When Ga3AlSe6 (space group C2/m) is calculated with r2SCAN+rVV10, the cell volume is 979.2 Å³ and the number of atoms in the cell is 40. We ran PBEsol on Au3BiTe4 (space group C2/m) and found that its cell volume (16 atoms) is 420.3 Å³. When ScTiN (space group C2/m) is calculated with r²SCAN, the cell volume is 168.5 Å³ and the number of atoms in the cell is 12. When alpha-cristobalite germanium dioxide is calculated with PBE+D3, the cell volume (Z = 4) is 179.0 Å³. We ran r2SCAN+U on Bi25TiO39 (space group P1) and found that its cell volume is 1081 Å³ and its number of formula units Z is 1. When InLa2 (space group Cmcm) is calculated with HSE06, the cell volume (12 atoms) is 406.2 Å³ and the volume per atom is 33.85 Å³. When Ca7La (space group P-6m2) is calculated with PBEsol, the cell volume is 317.9 Å³ and the number of formula units Z is 1. We ran PBE on Mg2IrSn (space group F-43m) and found that its cell volume is 284.8 Å³, its number of atoms in the cell is 16 and its volume per atom is 17.80 Å³. When C2Si3 (space group Imma) is calculated with PBEsol, the cell volume (Z = 4) is 242.7 Å³. We ran PBEsol on YSc3P4 (space group R-3m) and found that its cell volume (hexagonal axes) is 457.6 Å³, its number of formula units Z is 3 and its volume per atom is 19.07 Å³. When Y2Ga4AlInN8 (space group Amm2) is calculated with PET-OMat-S (machine-learned potential), the cell volume is 435.8 Å³ and the number of formula units Z is 2. When D022 VPd3 (space group I4/mmm) is calculated with PBE (remark: not the ground state), the cell volume (Z = 2) is 117.3 Å³ and the volume per atom is 14.67 Å³. When calcite-type aluminum orthoborate is calculated with PBEsol, the cell volume (hexagonal axes, 30 atoms) is 239.8 Å³. When VNb2CN2 (space group P-3m1) is calculated with PBEsol, the cell volume (Z = 1) is 60.02 Å³. We ran HSE06 on zirconium oxysulfide (space group Pnma) and found that its cell volume is 175.7 Å³ and its number of formula units Z is 4. When Ba2PrNbO6 (space group P21/c) is calculated with r²SCAN, the cell volume is 321.2 Å³, the number of formula units Z is 2 and the volume per atom is 16.06 Å³. We ran r²SCAN on Tm2Ni2In (space group Cmmm) and found that its cell volume is 193.6 Å³ and its number of formula units Z is 2. We ran PBEsol on Sc4CB (space group P2/m) and found that its cell volume is 110.8 Å³, its number of formula units Z is 1 and its volume per atom is 18.46 Å³. When AgLa2C3O9F (space group P-6m2) is calculated with SevenNet-l3i5 (machine-learned potential), the cell volume (Z = 1) is 204.7 Å³. We ran PBE on TmAlF6 (space group Imma) and found that its cell volume is 609.0 Å³ and its number of formula units Z is 4. When tin monosulfide (space group Cmmm) is calculated with r2SCAN+rVV10, the cell volume is 284.0 Å³ and the number of atoms in the cell is 12. We ran r2SCAN+rVV10 on YWSbO7 (space group P21/c) and found that its cell volume (Z = 8) is 1001 Å³. We ran MACE-MPA-0 (machine-learned potential) on lanthanum tantalate (space group P-4m2) and found that its cell volume is 75.77 Å³ and its number of atoms in the cell is 6. We ran r²SCAN on YTeF (space group P4/nmm) and found that its cell volume is 138.5 Å³, its number of atoms in the cell is 6 and its volume per atom is 23.09 Å³. We ran r2SCAN+rVV10 on C2H3ClOS (space group Pnma) and found that its cell volume (32 atoms) is 430.7 Å³. We ran r²SCAN on Li2Ba2SbAs (space group P-6m2) and found that its cell volume is 178.0 Å³, its number of atoms in the cell is 6 and its volume per atom is 29.67 Å³. When SrAuNiZn (space group R3m) is calculated with MACE-MPA-0 (machine-learned potential), the cell volume (hexagonal axes, 12 atoms) is 269.4 Å³ and the volume per atom is 22.45 Å³. We ran MACE-MPA-0 (machine-learned potential) on Eu3SnSeTe3 (space group R3m) and found that its cell volume (hexagonal axes) is 801.1 Å³, its number of atoms in the cell is 24 and its volume per atom is 33.38 Å³. When ScAlN2 (space group Pna21) is calculated with PBEsol, the cell volume (16 atoms) is 191.5 Å³. We ran LDA on 1T-palladium diselenide and found that its cell volume (Z = 1) is 56.25 Å³. When Cu4Rh2NiAl7 (space group C2/m) is calculated with PET-OMat-S (machine-learned potential), the cell volume (28 atoms) is 368.3 Å³ and the volume per atom is 13.15 Å³. When NaGeAs (space group P63mc) is calculated with HSE06, the cell volume (Z = 2) is 141.6 Å³ and the volume per atom is 23.60 Å³.